{"compound": "RbSi3BO8", "space_group": "C2", "method": "r2SCAN meta-GGA", "effective electron mass at 18° to the ab-plane normal [m_e]": 0.49, "electron effective mass perpendicular to that direction [m_e]": 0.52}
{"compound": "C20H16N2O", "space_group": "P-1", "method": "r2SCAN+rVV10", "electron effective mass at 20° from [01−1] [m_e]": 9.1, "electron effective mass at 9° from [011] [m_e]": 15}
{"compound": "Li4CrPaO6", "space_group": "C2", "method": "r2SCAN+U", "electron effective mass along a direction 2° from [001] [m_e]": 16}
{"compound": "Li3MnF5", "space_group": "P-1", "method": "r2SCAN+U", "electron effective mass at 13° from [101] [m_e]": 0.75, "effective mass of electrons at an angle of 12° to the crystallographic b axis [m_e]": 0.78, "effective mass m_n* for electrons 23° away from the a axis [m_e]": 0.87}
{"compound": "K3VSi2O7", "space_group": "Cmcm", "method": "r2SCAN+U", "electron effective mass along a [m_e]": 1.2}
{"compound": "K3TcH8", "space_group": "I-42m", "method": "r2SCAN meta-GGA", "electron effective mass in the ab plane [m_e]": 2.0, "electron effective mass along c [m_e]": 0.97}
{"compound": "Cs2(NH3)H2", "space_group": "Cm", "method": "r2SCAN meta-GGA", "electron effective mass along the b axis [m_e]": 0.90, "electron effective mass at 25° from [101] [m_e]": 1.1, "electron effective mass at 3° from [10−1] [m_e]": 1.8}
{"compound": "Ba3In2P4", "space_group": "C2/c", "method": "r2SCAN+rVV10", "electron effective mass along the b axis [m_e]": 0.43, "electron effective mass along a direction 12° from [001] [m_e]": 0.81, "effective electron mass at 12° to the a* axis [m_e]": 1.6}
{"compound": "RbAg2BrCl2", "space_group": "P21/m", "method": "r2SCAN+rVV10", "electron effective mass at 12° from [10−1] [m_e]": 0.46, "electron effective mass perpendicular to that direction [m_e]": 0.53}
{"compound": "SrNb2O6", "space_group": "P21/c", "method": "r2SCAN meta-GGA", "effective electron mass at 6° to the a* axis [m_e]": 1.2, "electron effective mass along a direction 6° from [001] [m_e]": 2.2, "electron effective mass along the b axis [m_e]": 6.8}
{"compound": "LiAg2PS4", "space_group": "I-4", "method": "r2SCAN meta-GGA", "electron effective mass in the ab plane [m_e]": 0.33, "electron effective mass along c [m_e]": 0.45}
{"compound": "KMnBrCl2", "space_group": "P4/mmm", "method": "r2SCAN+U+rVV10", "electron effective mass in the ab plane [m_e]": 0.79, "electron effective mass along c [m_e]": 0.65}
{"compound": "C24H34N4NiS4", "space_group": "P-1", "method": "r2SCAN+rVV10", "electron effective mass at 22° from [110] [m_e]": 23}
{"compound": "KLiBe2F6", "space_group": "C2/c", "method": "r2SCAN meta-GGA", "electron effective mass at 7° from [10−1] [m_e]": 0.61, "electron effective mass perpendicular to that direction [m_e]": 0.64}
{"compound": "KScGeTe3", "space_group": "P21/m", "method": "r2SCAN+rVV10", "electron effective mass along the b axis [m_e]": 0.14, "electron effective mass along a [m_e]": 1.4, "effective electron mass along c* [m_e]": 6.2}
{"compound": "RuC4O4I2", "space_group": "C2/c", "method": "r2SCAN+rVV10", "electron effective mass at 8° from [10−1] [m_e]": 1.8, "electron effective mass along the b axis [m_e]": 3.5, "effective electron mass at 21° to the a* axis [m_e]": 9.3}
{"compound": "K2PuNb3O12", "space_group": "R-3m", "method": "r2SCAN meta-GGA", "electron effective mass in the ab plane [m_e]": 1.8, "electron effective mass along c [m_e]": 0.95}
{"compound": "Sr2MnMoO6", "space_group": "I4/m", "method": "r2SCAN+U", "electron effective mass in the ab plane [m_e]": 6.2, "electron effective mass along c [m_e]": 1.3}
{"compound": "TlSc(SO4)2", "space_group": "P-3m1", "method": "r2SCAN meta-GGA", "electron effective mass in the ab plane [m_e]": 1.1}
{"compound": "Rb3Sc3PaS8", "space_group": "R-3m", "method": "r2SCAN+rVV10", "electron effective mass in the ab plane [m_e]": 0.91, "electron effective mass along c [m_e]": 0.87}
{"compound": "CsTbCdTe3", "space_group": "Cmcm", "method": "r2SCAN+rVV10", "electron effective mass along a [m_e]": 0.23, "electron effective mass along c [m_e]": 1.4, "electron effective mass along the b axis [m_e]": 2.5}
{"compound": "LaMgAuP2", "space_group": "P3m1", "method": "r2SCAN meta-GGA", "electron effective mass in the ab plane [m_e]": 0.59, "electron effective mass along c [m_e]": 0.38}
{"compound": "Y4N2Te3", "space_group": "P21/c", "method": "r2SCAN+rVV10", "electron effective mass at 16° from [10−1] [m_e]": 1.3, "electron effective mass along the b axis [m_e]": 1.6, "electron effective mass at 20° from [101] [m_e]": 3.6}
{"compound": "Cu2FeSnS4", "space_group": "I-42m", "method": "r2SCAN meta-GGA", "electron effective mass in the ab plane [m_e]": 0.74, "electron effective mass along c [m_e]": 4.1}
{"compound": "Rb2HfSi3O9", "space_group": "P63/m", "method": "r2SCAN meta-GGA", "electron effective mass in the ab plane [m_e]": 0.48, "electron effective mass along c [m_e]": 0.43}
{"compound": "BiInF4", "space_group": "I41/amd", "method": "r2SCAN meta-GGA", "electron effective mass in the ab plane [m_e]": 0.67, "electron effective mass along c [m_e]": 0.63}
{"compound": "Ca2AlTaO6", "space_group": "C2/m", "method": "r2SCAN meta-GGA", "electron effective mass along the b axis [m_e]": 0.71, "electron effective mass along a direction 4° from [001] [m_e]": 1.1, "effective electron mass at 4° to the a* axis [m_e]": 3.9}
{"compound": "Mg4Sb2O", "space_group": "I4/mmm", "method": "r2SCAN meta-GGA", "electron effective mass in the ab plane [m_e]": 0.34, "electron effective mass along c [m_e]": 0.18}
{"compound": "SrV2(PO4)2·2H2O", "space_group": "C2/m", "method": "r2SCAN+U", "electron effective mass along a direction 20° from [001] [m_e]": 0.49, "electron effective mass along the b axis [m_e]": 0.51, "effective electron mass at 20° to the a* axis [m_e]": 0.55}
{"compound": "RbH3Cl4", "space_group": "R-3c", "method": "r2SCAN meta-GGA", "electron effective mass in the ab plane [m_e]": 0.43, "electron effective mass along c [m_e]": 0.57}
{"compound": "V2CoRhGe2", "space_group": "Pm", "method": "r2SCAN meta-GGA", "electron effective mass at 23° from [101] [m_e]": 0.49, "electron effective mass perpendicular to that direction [m_e]": 0.48}
{"compound": "CsRb2Pb2F7", "space_group": "C2/m", "method": "r2SCAN meta-GGA", "electron effective mass along c [m_e]": 0.58, "electron effective mass along the b axis [m_e]": 0.88, "effective electron mass along a* [m_e]": 0.93}